Simulation summary

Calculations on the (110) surface of CsCl-type MgSc (d_slab = 10.1 Å) with r²SCAN yield a mean density of states in a window of roughly ±0.2 eV centred on EF of 1.394 states/eV per atom.

With r²SCAN, we obtain for HfNbTiN3 (space group I4mm) (on the lattice of HfZrTiN3) a mean density of states in a window of roughly ±0.2 eV centred on EF of 0.339 states/eV per atom, an intraband plasma frequency ωp (isotropic average) of 6.862 eV, a Drude ħω_p (ab-plane component) of 8.299 eV, a free-carrier plasma energy in the c direction of 1.871 eV, a direction-averaged ρλ of 8.343 10⁻¹⁶ Ω m² and a ρλ figure of merit for basal-plane transport of 5.757 10⁻¹⁶ Ω m².

Calculations on CrB-type niobium monoboride with PBE yield a mean density of states in a window of roughly ±0.2 eV centred on EF of 0.233 states/eV per atom, an average band velocity magnitude at EF of 5.972 10⁵ m/s, an intraband plasma frequency ωp (isotropic average) of 4.893 eV and a direction-averaged ρλ of 13.95 10⁻¹⁶ Ω m².

With PBEsol, we obtain for BaSn5 (space group P6/mmm) a mean density of states in a window of roughly ±0.2 eV centred on EF of 0.483 states/eV per atom, an intraband plasma frequency ωp (isotropic average) of 5.353 eV, a Drude ħω_p (ab-plane component) of 5.130 eV, a free-carrier plasma energy in the c direction of 5.773 eV, a direction-averaged ρλ of 15.09 10⁻¹⁶ Ω m² and a ρλ figure of merit for basal-plane transport of 15.72 10⁻¹⁶ Ω m².